tetragonal YCo2Si2 (space group No. 139)
functional: PBEsol+DMFT
electronic heat capacity coefficient γ: 8.010 mJ/(mol K²)

WC-type ruthenium monoboride (RuB), biaxially strained by +2.4% in the (11-20) plane
functional: PBEsol+DMFT
electronic heat capacity coefficient γ: 1.458 mJ/(mol K²)